- rhombohedral CrV3O6 [R3, rhombohedral]: PBE cell volume (hexagonal axes, 30 atoms) 300.4 Å³
- rhombohedral In3GaN4 [R-3m, rhombohedral]: PBEsol conventional cell volume (hexagonal axes) 282.2 Å³, number of formula units Z 3, volume per atom 11.76 Å³